First-principles data

We ran GGA-PBEsol on ordered Ta₀.₅Nb₀.₅N in P4/mmm and found that its unit cell volume (4 atoms) is 41.90 Å³ and its volume per atom is 10.48 Å³.
We ran CHGNet 0.3.0 (machine-learned potential) on ordered CuIn₀.₅Ga₀.₅Se₂ in I4̄ and found that its unit cell volume (16 atoms) is 383.4 Å³.
When CuAl₄ in Immm is calculated with EAM (force field), the unit cell volume (Z = 2) is 143.1 Å³.
When CmF₄ in Imma is calculated with r²SCAN, the unit cell volume (20 atoms) is 300.2 Å³.
When CoPt₃ in C2/m is calculated with r²SCAN, the unit cell volume (8 atoms) is 115.8 Å³.
When CaB2TiO6 in R-3c is calculated with HISS+SOC, the unit cell volume (hexagonal axes) is 625.0 Å³ and the number of atoms in the cell is 60.
We ran rVV10 on As₄O₂SeS₃ in P1 and found that its unit cell volume is 216.4 Å³ and its number of atoms in the cell is 10.
We ran vdW-DF2 on zircon ScVO₄ and found that its unit cell volume (24 atoms) is 300.2 Å³.
When YCu2Ni2In in P-4m2 is calculated with GGA-PBEsol, the unit cell volume is 174.7 Å³ and the number of formula units Z is 2.
When Heusler Cu₂MnIn is calculated with r2SCANh, the unit cell volume (Z = 4) is 238.2 Å³.
We ran r²SCAN on Zr₂Cr₄Fe₃C₃ in C2/c and found that its unit cell volume is 571.7 Å³ and its number of formula units Z is 4.
We ran rigid-ion Morse (force field) on wurtzite ZnO in P63mc and found that its unit cell volume is 46.52 Å³ and its number of formula units Z is 2.
When AlCu in P4/mmm is calculated with PET-OMAD-S (machine-learned potential), the unit cell volume (2 atoms) is 25.96 Å³.
When Y₂Os₃Si₅ in P4/mnc is calculated with r²SCAN, the unit cell volume is 648.8 Å³, the number of formula units Z is 4 and the volume per atom is 16.22 Å³.
When SrIr2P2 in I4/mmm is calculated with GGA-PBEsol, the unit cell volume (Z = 2) is 181.6 Å³.
When ordered Mg₀.₅Cd₀.₂₅Zn₀.₂₅S in R3m is calculated with HSE06, the unit cell volume (hexagonal axes) is 430.2 Å³, the number of atoms in the cell is 24 and the volume per atom is 17.92 Å³.
We ran r2SCAN+rVV10 on NbGaSi in Fdd2 and found that its unit cell volume (Z = 8) is 370.1 Å³.
We ran MACE-MPA-0 (machine-learned potential) on ZnCdGeSiO6 in R3 and found that its unit cell volume (hexagonal axes) is 320.6 Å³ and its number of formula units Z is 3.
We ran r2SCAN+rVV10 on Cs₂MgCl₄ in Pnma and found that its unit cell volume is 930.7 Å³ and its number of atoms in the cell is 28.
When ordered CdS₀.₂₅Se₀.₂₅Te₀.₅ in Amm2 is calculated with GGA-PBEsol, the unit cell volume is 482.9 Å³, the number of atoms in the cell is 16 and the volume per atom is 30.18 Å³.
We ran LDA on LaRu2Si2N in I4/mmm and found that its unit cell volume (12 atoms) is 185.8 Å³.
When Os₃Pd₄ in C2/m is calculated with PET-MAD-S 1.6 (machine-learned potential), the unit cell volume is 201.7 Å³ and the number of atoms in the cell is 14.
We ran HSE12 on Ga₂AsTe in P6₃/mmc and found that its unit cell volume is 172.9 Å³, its number of formula units Z is 2 and its volume per atom is 21.61 Å³.
When Na5Mg in P-62m is calculated with GGA-PBEsol, the unit cell volume is 194.5 Å³ and the number of formula units Z is 1.
When Ba₄Ca₂SnGeTe₈ in C2/m is calculated with SevenNet-0 (machine-learned potential), the unit cell volume is 1201 Å³, the number of formula units Z is 2 and the volume per atom is 37.53 Å³.
When La₂Fe₂Ni₁₅ in R3̄m is calculated with r²SCAN, the unit cell volume (hexagonal axes) is 735.9 Å³ and the number of atoms in the cell is 57.
When La₈ZnIn₃ in Cmc2₁ is calculated with r²SCAN, the unit cell volume (48 atoms) is 1539 Å³.
We ran r2SCAN+D3(BJ)-ATM on W₂Ru₂GeSi₇ in P4mm and found that its unit cell volume is 159.5 Å³ and its number of formula units Z is 1.
When KVBr₆ in C2/c is calculated with r2SCAN+rVV10, the unit cell volume is 905.6 Å³ and the number of formula units Z is 4.
We ran r²SCAN on NbSe in P-6m2 and found that its unit cell volume (Z = 1) is 35.70 Å³.
We ran PET-OMat-S (machine-learned potential) on MnZn5Te6 in P3m1 and found that its unit cell volume (12 atoms) is 360.1 Å³.
When Os₆BSi₂ in P6̄2m is calculated with SOGGA, the unit cell volume (9 atoms) is 112.6 Å³.